Nb3CP (Cmcm, no. 63) was studied in r²SCAN, where its main component Vzz of the EFG tensor at C equals -0.99 ×10²¹ V/m², its asymmetry parameter η of the C EFG tensor equals 0.21, its main component Vzz of the EFG tensor at P equals -2.32 ×10²¹ V/m² and its asymmetry parameter η of the P EFG tensor equals 0.44.
Within r²SCAN, a neutral Rh vacancy in Zr5Rh2Pt (Fmmm) (32-atom cell) is found to have an average outward displacement of the defect's nearest neighbors of -0.117 Å and a maximum host-atom displacement of 0.815 Å.
Within r²SCAN, K2Ta4O11 (R-3c, no. 167) is found to have a shear modulus of elasticity of 51.7 GPa, a Young's modulus (Y) of 142 GPa, a negative ratio of transverse to axial strain of 0.37, a density of 7.71 g cm⁻³, an inverse volume compressibility of 189 GPa and a universal elastic anisotropy (AU) of 8.9.
Y3Ru3Ge2Si (P-62m, no. 189) was studied in r²SCAN, where its mean Y Bader volume equals 14.0 Å^3, its mean Ru Bader volume equals 20.9 Å^3, its mean Ge Bader volume equals 22.3 Å^3 and its mean Si Bader volume equals 12.9 Å^3.
Ni2Ag6In (Immm, no. 71) was studied in r²SCAN, where its theoretical E_gap equals 0.0 eV.
La2Ir4InGe3 (P-4m2, no. 115) was studied in r²SCAN, where its E_f equals -0.8 eV atom⁻¹.
Within HSE, the (11-20) surface of IrRhNi2Al4 (R-3m) (6.2 Å film) (remark: doubtful: it includes the strain energy of another functional's geometry) is found to have a surface energy σ of 1.7 J m⁻².
Within r2SCAN with HSE06 band edges, a Li-for-Mg substitution in MgCdO2 (Cm, no. 8) (position 2a, x/a = 0, y/b = 0, z/c = 0) is found to have a charge-state transition level (0/1−) referenced to the VBM of 0.88 eV and a charge-state transition level (0/1−) under the CBM of 1.54 eV.
PbCdSnS3 (P3m1, no. 156) ((0001) biaxial strain, ε = +1.5%) was studied in HSE, where its theoretical E_gap equals 0.9 eV.
Mg4Pt2Ga3 (110) (C2/m, no. 12) (8.1 Å thick) was studied in r2SCAN+D3(BJ)-ATM, where its DOS near EF (about ±0.2 eV) equals 0.453 states/eV per atom.
Within HISS, In3Ga2As4Sb (11-20) (R3m, no. 160) (6.4 Å thick) is found to have a theoretical direct band gap of 1.216 eV.
Within r2SCAN+rVV10 and r2SCAN, Rb6HgS4 (P63mc, no. 186) is found to have a stiffness coefficient c11 of 40.6 GPa, a stiffness coefficient c12 of 18.9 GPa, a stiffness coefficient c13 of 17.0 GPa, a stiffness coefficient c33 of 26.0 GPa and a stiffness coefficient c44 of 10.7 GPa.